1. IrO2(100) [P42/mnm] deposited on CsICl2(10-11) [R-3m]: r2SCAN+rVV10 shortest distance across 2.31 Å, interface dipole -0.13 eV
2. CaPtAl2Si [I4mm]: r2SCAN volume 18.5 Å³/atom
3. tantalum(IV) selenide, 2D sheet: r2SCAN+D3(BJ) calculated band gap 0.00 eV
4. dihafnium silicide [Pnma, no. 62]: r2SCAN mean Bader basin volume (Hf) 16.5 Å³, mean Bader basin volume (Si) 22.6 Å³
5. Sc2TeSe2 [Fddd, no. 70]: r2SCAN+rVV10 volume 25.9 Å³/atom
6. Sr2CuO2Se [P4/mmm]: r2SCAN volume 17.7 Å³/atom
7. Y5AuSe4 [I4/m, no. 87]: r2SCAN unscreened plasma energy of free electrons 1.93 eV, least unscreened plasma energy over polarisations 1.47 eV, lowest plasmon 11.91 eV, plasmonic quality −ε1/ε2 at 633 nm 0.18, sunlight absorbed by an opaque piece 53 %, daylight through a 10 nm film 49 %
8. Rb3CaMn2Br9 [P-3m1]: r2SCAN+U+rVV10 energy above hull 29 meV/atom, density 3.90 g/cm³
9. IrAsS [Pca21, no. 29]: r2SCAN static dielectric constant 16.7
10. AlCr3VTe8 [R3m, no. 160]: r2SCAN with spin–orbit coupling orbital moments (spins along c, V) -0.033 μB, orbital moments (spins along a, V) -0.038 μB
11. zinc monosulfide [P3m1, no. 156], +0.8% (0001) biaxial strain: Stillinger-Weber (force field) energy relative to the unstrained cell 0.735 meV/atom, mean in-plane stress, positive in tension 0.737 GPa
12. Al4GeO8 [P-4m2, no. 115], temperature: 300: r2SCAN lattice thermal conductivity in its best direction at 300 K by the Boltzmann equation in r2SCAN 33.50 W/(m K), mean lattice thermal conductivity with one isotope of each element at 300 K by the Boltzmann equation in r2SCAN 33.67 W/(m K), share of the heat-carrying phonons' scattering that is by four-phonon collisions at 300 K by the Boltzmann equation in r2SCAN 1.8 %, free path beyond which half of the heat is carried at 300 K by the Boltzmann equation in r2SCAN 130.0 nm, lattice thermal conductivity along a at 300 K by the Boltzmann equation in r2SCAN 33.50 W/(m K), lattice thermal conductivity along b at 300 K by the Boltzmann equation in r2SCAN 33.50 W/(m K)
13. L21 Pd2TiIn: revPBE formation energy -0.55 eV/atom
14. Ho2CF2 [P-3m1]: r2SCAN elastic constant (C11) 244 GPa, elastic constant (C12) 81.5 GPa, elastic constant (C13) 89.5 GPa, elastic constant (C33) 192 GPa, elastic constant (C44) 94.8 GPa, elastic constant (C14) 9.3 GPa
15. LiAgSnBr4 [Imma, no. 74], Mössbauer hyperfine parameters of 119Sn: r2SCAN+rVV10 isomer shift against CaSnO3 or SnO2 (Sn) 4.27 mm/s, quadrupole splitting (Sn) 0.19 mm/s, field gradient Vzz (Sn) -2.30 ×10²¹ V/m², field gradient's asymmetry (Sn) 0.08
16. C4H22Cl3O10Pr [P-1, no. 2]: r2SCAN+rVV10 electron effective mass 0.67 m_e